With r2SCAN, we obtain for Mg4NiSiH4 [P-42m] a cell volume of 131.8 Å³ and a number of formula units Z of 1.

Calculations on rhombohedral ordered LiTa0.5Nb0.5O3 [R3, no. 146] with CHGNet 0.3.0 (machine-learned potential) yield a cell volume (hexagonal axes, 30 atoms) of 331.1 Å³.

With PBEsol, we obtain for Sn4Hg2Se2STe3 [Pm] a cell volume of 354.8 Å³ and a number of formula units Z of 1.

With r2SCAN, we obtain for orthorhombic TiAg [Pmma, no. 51] a cell volume (4 atoms) of 68.62 Å³.

Calculations on Ba4NiAgO8 [Cmmm] with PBEsol yield a cell volume of 418.4 Å³, a number of formula units Z of 2 and a volume per atom of 14.94 Å³.

With PBEsol, we obtain for triclinic LiSrHf7O16 [P1, no. 1] a cell volume (Z = 1) of 307.5 Å³.

Calculations on ScIn15Te8Se16 [Cm] with HSEsol yield a cell volume of 2723 Å³, a number of atoms in the cell of 80 and a volume per atom of 34.04 Å³.

Calculations on monoclinic Sr2Ni2Pd4Sn [C2, no. 5] with r2SCAN yield a cell volume (18 atoms) of 343.2 Å³.

With PET-MAD-S 1.6 (machine-learned potential), we obtain for rock-salt strontium selenide [Fm-3m, no. 225] a cell volume of 246.5 Å³, a number of formula units Z of 4 and a volume per atom of 30.81 Å³.

Calculations on TiMnCoSn [F-43m] with SOGGA yield a cell volume (16 atoms) of 213.5 Å³.

Calculations on monoclinic CsKAuP [P21/m, no. 11] with HSE06 yield a cell volume of 258.1 Å³, a number of formula units Z of 2 and a volume per atom of 32.26 Å³.

With r2SCAN+rVV10, we obtain for orthorhombic Ca4SbAsO [Pnma, no. 62] a cell volume (28 atoms) of 702.2 Å³.

With rVV10, we obtain for BiSb2Te4 [R-3m] a cell volume (hexagonal axes, Z = 3) of 727.0 Å³.

With optB88-vdW, we obtain for KIrS2 [P-3m1] a cell volume of 82.48 Å³, a number of formula units Z of 1 and a volume per atom of 20.62 Å³.

Calculations on orthorhombic HgZnSn2Sb4 [Ama2, no. 40] with PBEsol yield a cell volume of 1049 Å³ and a number of formula units Z of 4.

Calculations on monoclinic Mg2Ni2Ga3 [C2/m, no. 12] with SevenNet-l3i5 (machine-learned potential) yield a cell volume (14 atoms) of 217.3 Å³ and a volume per atom of 15.52 Å³.